Formula & Space group & Functional & Film's extinction coefficient k at 365 nm & Film's refractive index n at 365 nm \\
\hline
InCd$_{2}$CuSe$_{4}$ & Cm & r2SCAN+rVV10, with independent particles & 0.84 & 2.86 \\
Pb4Cu2Se3S2 & P-3m1 & r2SCAN with the gap of HSE06, with independent particles & 2.36 & 3.75 \\